DFT results

## SnCsPS4 (space group Pnma), electrons in the conduction band
HSE06 with spin–orbit coupling results
thermopower at 600 K for a doping level of 1e+18 cm⁻³: -678 uV/K
thermopower at 600 K for a doping level of 1e+19 cm⁻³: -479 uV/K
thermopower at 600 K for a doping level of 1e+20 cm⁻³: -280 uV/K
thermopower at 600 K for a doping level of 1e+21 cm⁻³: -86 uV/K

## niobium dioxide (space group C2/m), p-type carriers
r2SCAN with spin–orbit coupling results
remark: The undoped crystal's own electrons and holes change the coefficient by 10 μV/K or more up to 10²¹ per cm³ at 300 K, up to 10²¹ at 600 K and up to 10²¹ at 900 K, and the second set's often at heavier doping and lower temperature too. Those values, of which some even have their sign reversed, hang on the overlap, and on giving electrons and holes the same relaxation time. r2SCAN can close a real gap. HSE06 gives these bands a gap of 0.33 eV
thermopower at 600 K for a doping level of 1e+18 cm⁻³: -27 uV/K
thermopower at 600 K for a doping level of 1e+19 cm⁻³: -26 uV/K
thermopower at 600 K for a doping level of 1e+20 cm⁻³: -15 uV/K
thermopower at 600 K for a doping level of 1e+21 cm⁻³: 63 uV/K

## PdLaSbO6 (space group P-31c), p-type carriers
HSE06 with spin–orbit coupling results
remark: The holes are so heavy that they may hop rather than move in bands, which the calculation assumes
thermopower at 600 K for a doping level of 1e+18 cm⁻³: 844 uV/K
thermopower at 600 K for a doping level of 1e+19 cm⁻³: 646 uV/K
thermopower at 600 K for a doping level of 1e+20 cm⁻³: 447 uV/K
thermopower at 600 K for a doping level of 1e+21 cm⁻³: 249 uV/K

## ordered MgGeAs1.5P0.5 (space group C2), p-type carriers
r2SCAN with spin–orbit coupling results
thermopower at 600 K for a doping level of 1e+18 cm⁻³: 567 uV/K
thermopower at 600 K for a doping level of 1e+19 cm⁻³: 375 uV/K
thermopower at 600 K for a doping level of 1e+20 cm⁻³: 215 uV/K
thermopower at 600 K for a doping level of 1e+21 cm⁻³: 98 uV/K

## PbInRh3S2 (space group R-3m), p-type carriers
HSE06 with spin–orbit coupling results
thermopower at 600 K for a doping level of 1e+18 cm⁻³: -20 uV/K
thermopower at 600 K for a doping level of 1e+19 cm⁻³: -20 uV/K
thermopower at 600 K for a doping level of 1e+20 cm⁻³: -17 uV/K
thermopower at 600 K for a doping level of 1e+21 cm⁻³: 28 uV/K

## SrGeOSe2 (space group P2_12_12_1), p-type carriers
r2SCAN with spin–orbit coupling results
thermopower at 600 K for a doping level of 1e+18 cm⁻³: 640 uV/K
thermopower at 600 K for a doping level of 1e+19 cm⁻³: 443 uV/K
thermopower at 600 K for a doping level of 1e+20 cm⁻³: 254 uV/K
thermopower at 600 K for a doping level of 1e+21 cm⁻³: 110 uV/K

## thorium nitride fluoride (space group R-3m), p-type carriers
HSE06 with spin–orbit coupling results
thermopower at 600 K for a doping level of 1e+18 cm⁻³: 696 uV/K
thermopower at 600 K for a doping level of 1e+19 cm⁻³: 498 uV/K
thermopower at 600 K for a doping level of 1e+20 cm⁻³: 300 uV/K
thermopower at 600 K for a doping level of 1e+21 cm⁻³: 107 uV/K

## BaZnB2O5 (space group C2), electrons
HSE06 with spin–orbit coupling results
thermopower at 600 K for a doping level of 1e+18 cm⁻³: -498 uV/K
thermopower at 600 K for a doping level of 1e+19 cm⁻³: -302 uV/K
thermopower at 600 K for a doping level of 1e+20 cm⁻³: -128 uV/K